Simulation summary

Within HSE06 hybrid DFT, orthorhombic zirconium molybdate is found to have a unit cell volume (22 atoms) of 403.0 Å³ and a volume per atom of 18.32 Å³. SnSrTeO6 (P312) was studied in WC, where its unit cell volume equals 130.8 Å³ and its number of formula units Z equals 1. Fe8Ti3Sc (P3m1) was studied in r2SCAN meta-GGA, where its unit cell volume (Z = 1) equals 164.2 Å³ and its volume per atom equals 13.68 Å³. GeOS (I2_12_12_1) was studied in r2SCAN meta-GGA, where its unit cell volume equals 241.3 Å³ and its number of formula units Z equals 4. niobium monosulfide (I4_1md) was studied in r2SCAN meta-GGA, where its unit cell volume (8 atoms) equals 124.9 Å³ and its volume per atom equals 15.62 Å³. La3In4I (I4/mcm) was studied in MACE-MPA-0 (machine-learned potential), where its unit cell volume (Z = 4) equals 966.7 Å³ and its volume per atom equals 30.21 Å³. Pb2Y (Cmcm) was studied in DFT (PBEsol), where its unit cell volume equals 329.5 Å³, its number of atoms in the cell equals 12 and its volume per atom equals 27.46 Å³. Within DFT (PBE), Cs4Sb3AsP2 (Cm) is found to have a unit cell volume of 924.7 Å³, a number of formula units Z of 2 and a volume per atom of 46.24 Å³. Within r2SCAN meta-GGA, Pd7Ca (Fm-3m) is found to have a unit cell volume (Z = 4) of 504.9 Å³. Within r2SCAN meta-GGA, YLaMgO4 (I4mm) is found to have a unit cell volume of 178.4 Å³ and a number of formula units Z of 2. Within r2SCAN meta-GGA, strontium carbonate (R3m) is found to have a unit cell volume (hexagonal axes) of 192.0 Å³ and a number of atoms in the cell of 15. HfSnN2 (Ima2) was studied in DFT (PBEsol), where its unit cell volume equals 265.4 Å³, its number of formula units Z equals 4 and its volume per atom equals 16.59 Å³.